Q: What does rev-vdW-DF2 give for LiSnP (P63mc)?
A: The magnetic moment is 0.00 μB/formula unit.

Q: What does DFT (r2SCAN) give for galena (PbS) (Fm-3m)?
A: The magnetic moment is 0.00 μB/formula unit.

Q: What does DFT (PBE) give for Lu5Ir3 (P63/mcm)?
A: The magnetic moment is 0.00 μB/formula unit.

Task: estimate the DFT (r2SCAN) result for Ti2Zn3Al3 (Pmmm).
Answer: magnetic moment 0.00 μB/formula unit

Task: estimate the DFT (r2SCAN) result for La3Pd3AsP2 (P63/mmc).
Answer: magnetic moment 0.00 μB/formula unit

Q: What does r2SCAN+rVV10 give for LiBaIn2I5 (Cmc21)?
A: The magnetic moment is 0.00 μB/formula unit.

Task: estimate the r2SCAN+U result for Ba2Fe2As4O11 (I4/mcm).
Answer: magnetic moment 0.00 μB/formula unit

Task: estimate the DFT (r2SCAN) result for ScNb2O6 (P21/c) (remark: the magnetic order is undecided).
Answer: magnetic moment 0.94 μB/formula unit

Task: estimate the DFT (r2SCAN) result for KPrMo2O8 (C2/c) (remark: 4f moments left out).
Answer: magnetic moment 0.00 μB/formula unit

Q: What does hybrid DFT (HSE06) give for LaGaN2 (I-42d)?
A: The magnetic moment is 0.00 μB/formula unit.

Q: What does r2SCAN+U give for Y2Cu2O5 (Pnma)?
A: The magnetic moment is 0.00 μB/formula unit.

Q: What does LAK give for InVO3 (R3c)?
A: The magnetic moment is 2.0 μB/formula unit.

Task: estimate the vdW-DF-cx+U result for AsNi2GaO6 (R3).
Answer: magnetic moment 0.00 μB/formula unit

Q: What does r2SCAN+rVV10 give for PtIrTe3 (R-3m)?
A: The magnetic moment is 0.00 μB/formula unit.

Q: What does DFT (r2SCAN) give for Ca7SCl12 (R-3)?
A: The magnetic moment is 0.00 μB/formula unit.

Q: What does PBE+U give for LiMnF3 (Pccn) (remark: another spin order may be lower)?
A: The magnetic moment is 5.0 μB/formula unit.

Q: What does DFT (PBEsol) give for NaCaCl3 (Cmcm)?
A: The magnetic moment is 0.00 μB/formula unit.

Q: What does DFT (r2SCAN) give for Hf4TaGe3 (I4/mcm)?
A: The magnetic moment is 0.00 μB/formula unit.

Q: What does r2SCAN+rVV10 give for Rh2Si3Te3 (R-3)?
A: The magnetic moment is 0.00 μB/formula unit.

Task: estimate the r2SCAN+rVV10 result for NaLaTi3Bi5 (C2/m).
Answer: magnetic moment 0.00 μB/formula unit

Q: What does r2SCAN+rVV10 give for InTe (F-43m)?
A: The magnetic moment is 0.00 μB/formula unit.

Q: What does DFT (r2SCAN) give for MgRuSn2 (Cmcm) (remark: the magnetic order is undecided)?
A: The magnetic moment is 0.21 μB/formula unit.

Q: What does OFR2 give for YbAs (Fm-3m)?
A: The magnetic moment is 0.00 μB/formula unit.

Q: What does DFT (r2SCAN) give for Hf2Os4AlSb (P4/mmm)?
A: The magnetic moment is 0.00 μB/formula unit.